DFT results

Task: estimate the r2SCAN+U result for Cu2Mn3Sn(PO4)6 (P1).
Answer: formation enthalpy -2.11 eV atom⁻¹

Q: What does r2SCAN+rVV10 give for C16H18N2O (P-1)?
A: The average volume per atom is 9.0 A^3/atom.

Q: What does r2SCAN meta-GGA give for a dilute Hf solute in CrNiSi (Pnma, #62) (remark: it replaces Cr)?
A: The enthalpy of dissolution per solute atom at saturation is 0.51 eV and the solute relaxation volume is 7.6 Å³ per solute atom.

Q: What does RPA give for wurtzite CdSe (geometry from r2SCAN plus rVV10 nonlocal correlation)?
A: The K$_0$ is 54 GPa.
In experiments on it, the bulk modulus is 54 GPa (polycrystal, 298 K).

Q: What does r2SCAN meta-GGA give for the (31-2) surface of Cs3Bi2NbV2O12 (Cc) (remark: perhaps lowered by a distortion)?
A: The surface energy σ is 0.41 J m-2.

Q: What does r2SCAN meta-GGA give for Sr$_3$CaZn$_2$ (P4mm, #99)?
A: The elastic shear modulus is 14.5 GPa, the elastic modulus is 35.4 GPa, the ν is 0.22, the density is 3.39 g/cm3, the hydrostatic bulk modulus is 21.1 GPa and the universal anisotropy is 0.15.

Q: What does r2SCAN meta-GGA give for Ga$_2$AlP$_2$As (I-4m2, #119) (at p = 4 GPa)?
A: The lowest optical-branch frequency at the BZ center (negative for an imaginary mode) is 86.38 cm⁻¹, the lattice thermal conductivity at 300 K, averaged over x, y and z is 36.69 W/m·K, the κ$_L$ (⊥ c, 300 K) is 40.13 W/m·K and the mean phonon thermal conductivity κ$_{ph}$ at 300 K, excluding phonon-isotope scattering is 37.37 W/m·K.

Q: What does r2SCAN meta-GGA give for Sr6TiRu3TaO18 (R3)?
A: The largest site-resolved magnetic moment is 1.46 μ_B, the magnetization is 0.00 T and the energy by which FM order is favored over the best competing order is -46 meV per magnetic atom.

Task: estimate the GW (G0W0@r2SCAN) result for ZnCd$_4$SSe$_4$ (Imm2, #44) (+3% shear deformation between [100] and [010]).
Answer: calculated E$_g$^dir 1.607 eV

Task: estimate the r2SCAN+rVV10 result for WOTe7Cl5 (Pcca).
Answer: average volume per atom 29.5 A^3/atom

Q: What does r2SCAN with hybrid band edges give for an amorphous Al$_{0.7}$P$_{0.3}$O$_{1.8}$/GaN gate stack (remark: a learned potential made the glass; this method failed a lab check: barrier for electrons)?
A: The electron tunneling barrier is 3.32 eV.

Q: What does r2SCAN+U+rVV10 shifted to the HSE06 gap give for TlMnBr$_3$ (Pnma, #62)?
A: The E$_{onset}$ (direct absorption, α = 1/μm) is 3.90 eV, the calculated absorption onset energy minus bandgap is 0.58 eV, the E$_{onset}$ (direct absorption, α = 10/μm) is 4.63 eV, the direct contribution to the absorption coefficient at 589 nm is 0.00 per μm and the ideal PCE at 0.5 μm absorber thickness (direct transitions only) is 0.1 %.